First-principles data

- ZrTiSnO₆ in P4₂nm: r²SCAN Zr-site Vzz 7.70 ×10²¹ V/m², ηQ(Zr) 0.16, magnitude of CQ(Zr) 32.8 MHz, frequency of the uppermost Zr NQR line 9.78 MHz, Ti-site Vzz 2.01 ×10²¹ V/m², ηQ(Ti) 0.88
- Mn₃Fe in Pmm2: r²SCAN Fe-site Vzz -1.67 ×10²¹ V/m², ηQ(Fe) 0.80